First-principles data

NaAgBr2 (space group P4/mmm) by r2SCAN+D3(BJ) → volume of the unit cell (4 atoms) 97.70 Å³, volume per atom 24.42 Å³
Co3ZnF8 (cobalt zinc fluoride) (space group P2/m, #10) by LDA+U → volume of the unit cell 130.0 Å³, number of formula units Z 1
Ca3Zn2 (space group P4/mbm) by r²SCAN → volume of the unit cell 286.1 Å³, number of formula units Z 2
CaZn2N2 (space group P-3m1) by HSEsol → volume of the unit cell (Z = 1) 59.80 Å³
BaSr2Lu4O9 (barium strontium lutetium oxide) (space group R3, #146) by MACE-MPA-0 (machine-learned potential) → volume of the unit cell (hexagonal axes) 754.4 Å³, number of atoms in the cell 48
SrAg intermetallic (space group Pnma, #62) by r²SCAN → volume of the unit cell 1264 Å³, number of formula units Z 20, volume per atom 31.60 Å³
Hf2S4Se2Sn (space group Cm, #8) by rVV10 → volume of the unit cell (18 atoms) 440.5 Å³, volume per atom 24.47 Å³
YAg2Sn (space group Pmmn) by r²SCAN → volume of the unit cell (Z = 2) 177.0 Å³
Pt8Ag (space group I4/mmm) by GGA-PBEsol → volume of the unit cell (18 atoms) 276.1 Å³, volume per atom 15.34 Å³
Sr2ScNbO6 (strontium scandium niobium oxide) (space group P4/mmm, #123) by MACE-MPA-0 (machine-learned potential) → volume of the unit cell 138.2 Å³, number of atoms in the cell 10, volume per atom 13.82 Å³
Ga2Al5As7 (space group R3m) by GGA-PBEsol → volume of the unit cell (hexagonal axes) 957.3 Å³, number of formula units Z 3
Ba4SiTeSe (space group I212121) by r2SCAN+rVV10 → volume of the unit cell (28 atoms) 1039 Å³
NaZr2Te3 (space group R3m) by r²SCAN → volume of the unit cell (hexagonal axes, Z = 3) 476.6 Å³
K3Au12Si4 (space group R3m) by r²SCAN → volume of the unit cell (hexagonal axes, 57 atoms) 1471 Å³
AsIPb2 (space group R-3m, #166) by r2SCAN+rVV10 → volume of the unit cell (hexagonal axes, 12 atoms) 391.0 Å³
Ca4Se5Sr2Te (space group C2/m, #12) by GGA-PBEsol (remark: doubtful: it relaxed to a cell whose proportions differ from the given one's by over 8%) → volume of the unit cell (Z = 2) 664.6 Å³, volume per atom 27.69 Å³
PtCr2O4 (platinum chromium oxide) (space group Imma, #74) by PBE+U → volume of the unit cell (28 atoms) 325.6 Å³
moganite (O2Si) by rigid-ion Morse (force field) (remark: doubtful) → volume of the unit cell (36 atoms) 434.7 Å³, volume per atom 12.07 Å³
SrAl2ThO6 (strontium aluminum thorium oxide) (space group R32, #155) by r²SCAN → volume of the unit cell (hexagonal axes, Z = 3) 322.2 Å³
MgAg2TiSe4 (magnesium silver titanium selenide) (space group I-4, #82) by vdW-DF → volume of the unit cell 459.6 Å³, number of atoms in the cell 16
Ti2MnRu (space group Fm-3m) by revTPSS → volume of the unit cell 216.7 Å³, number of atoms in the cell 16, volume per atom 13.54 Å³
CsPaCl6 (cesium protactinium chloride) (space group P-31c, #163) by r2SCAN+rVV10 → volume of the unit cell (Z = 2) 550.9 Å³
InPd7Po2 (space group P4mm, #99) by r²SCAN → volume of the unit cell (Z = 1) 182.1 Å³
As2Ga2InSb (space group P3m1, #156) by GGA-PBEsol → volume of the unit cell 159.4 Å³, number of formula units Z 1